r²SCAN predicts that BaAuSn4 [Cmcm] has a Fermi-level DOS projected onto Ba 5d orbitals (per eV per Ba atom) of 0.33, a Fermi-level DOS projected onto Au 5d orbitals (per eV per Au atom) of 0.094, a Fermi-level DOS projected onto Sn 5s orbitals (per eV per Sn atom) of 0.069 and a Fermi-level DOS projected onto Sn 5p orbitals (per eV per Sn atom) of 0.50.
r2SCAN+rVV10 gives Mg3MnTe4 [P-4m2] a pressure coefficient of the band gap dE_g/dP of -18.3 meV/GPa, a computed dE_g/d ln V of 0.72 eV, a computed direct band gap deformation potential ∂Eg,dir/∂ln V of 0.66 eV, a d ln M/d ln V of 0.16 and a bulk modulus of 39.6 GPa.
HSE06 predicts that Ta2CO [P-3m1, #164] has a formation energy of -0.87 eV atom⁻¹.
HSE06 gives K2CuAuCl6 [I4/mmm] (+0.5% biaxial strain in the (001) plane) an out-of-plane strain ε⊥ for the (001) orientation of -0.380 %.
r²SCAN gives CuP3O9 [P212121, #19] an n-type DOS effective mass of 3.3 m_0, a 300 K effective density of conduction-band states NC of 1.5e+20 per cm³, an energy separation to the next conduction band of the same spin of 0.00 eV, a mh* of 13 m_0, a hole DOS mass mdh of 9.2 m_0 and a valence-band effective DOS at 300 K of 7e+20 per cm³.
r2SCANh gives Cu2SrSiSe4 [I222, #23] a net spin moment of 0.00 μB/atom.
r2SCAN+rVV10 predicts that amorphous Hf89Si6Ta5 oxide (remark: a learned potential made the glass) has a density ρ of 8.989 g/cm3, a Young's modulus of 138.306 GPa, an average cation coordination of 6.131, a mean bond distance of 2.077 Å and a formation energy relative to the pure elements of -3.632 eV atom⁻¹.
r²SCAN gives a neutral O vacancy in Sc6Mg2CO [Fm-3m, #225] (40-atom cell, chemical potentials of the pure elements) a defect formation enthalpy ΔHf of 6.86 eV.
r2SCAN+U shifted to the HSE06 gap gives VAlLi2O4 [P-1, #2] a direct optical absorption onset E_onset at 1 μm⁻¹ of 3.01 eV, a computed absorption edge offset above Eg of 0.06 eV, a direct optical absorption onset E_onset at 10 μm⁻¹ of 3.01 eV, a coefficient of direct absorption for 589 nm light of 0.00 per μm and a theoretical maximum power conversion efficiency of a 0.5 μm thick solar cell from direct absorption of 4.1 %.
HSE06+SOC gives electrons in AlAgGeSe4 [I-4, #82] a (PF/τ)_max (300 K, abs(S) ≥ 100 μV/K) of 5.0 ×10¹⁰ W/(m K² s) and a (PF/τ)_max (600 K, abs(S) ≥ 100 μV/K) of 20 ×10¹⁰ W/(m K² s).
r²SCAN gives Sn4IrMg [I4/mcm, #140] a bare plasma frequency ωpl of 3.89 eV, an RMS Fermi velocity of 5.33 ×10⁵ m/s, a λ × ρ0 of 19.4 ×10⁻¹⁶ Ω m², a lowest Drude plasma frequency of 2.82 eV, a maximum plasma frequency of 5.43 eV and a product of resistivity and electron mean free path along the most favourable axis of 11.3 ×10⁻¹⁶ Ω m².
r2SCAN+U+rVV10 gives CrF3·9H2O [R3, #146] a bulk modulus of 35 GPa.